First-principles data

SmRbO2 (space group R-3m, #166), Eu(Sm) defect | r²SCAN with HSE06 band edges | non-4f unpaired-electron count for net charge +2: 4 | non-4f unpaired-electron count for net charge +1: 5 | non-4f unpaired-electron count for net charge 0: 6 | non-4f unpaired-electron count for net charge -1: 7
Tb3Cu3Sb4 (space group I-43d), Tb on Cu's site | r²SCAN with HSE06 band edges (remark: further charges may be stable) | non-4f unpaired-electron count for net charge +2: 0.00 | non-4f unpaired-electron count for net charge +1: 1
Sr2ZnBiP (space group P21/m), Dy on Sr's site, site 2e at 0.23 0.25 0.97 | r²SCAN+rVV10 with HSE06 band edges | non-4f unpaired-electron count for net charge +1: 0.00 | non-4f unpaired-electron count for net charge 0: 1
Dy2OS2 (space group P21/c), V on Dy's site, site 4e at 0.08 0.14 0.32 | r²SCAN with HSE06 band edges | non-4f unpaired-electron count for net charge +2: 0.00 | non-4f unpaired-electron count for net charge +1: 1 | non-4f unpaired-electron count for net charge 0: 2 | non-4f unpaired-electron count for net charge -1: 3
CdHoCsTe3 (space group Cmcm, #63), Mg(Ho) defect | r²SCAN+rVV10 with HSE06 band edges (remark: further charges may be stable) | non-4f unpaired-electron count for net charge 0: 1 | non-4f unpaired-electron count for net charge -1: 0.00
SnPtCa2O6 (space group P21/c, #14), Er(Ca) defect | r²SCAN with HSE06 band edges (remark: further charges may be stable) | non-4f unpaired-electron count for net charge +1: 0.00 | non-4f unpaired-electron count for net charge 0: 1
Bi2O2(TeO3) (space group Aem2), Pm on Bi's site, site 8d at 0.11 0.09 0.47 | r²SCAN+rVV10 with HSE06 band edges | non-4f unpaired-electron count for net charge +3: 1 | non-4f unpaired-electron count for net charge +2: 0.00 | non-4f unpaired-electron count for net charge 0: 0.00
m-HfO2, Gd(Hf) defect | r²SCAN with HSE06 band edges | non-4f unpaired-electron count for net charge +1: 0.00 | non-4f unpaired-electron count for net charge 0: 1 | non-4f unpaired-electron count for net charge -1: 0.00